Sc2WO6 in P-31m
functional: DFT (r2SCAN)
static dielectric constant: 67.4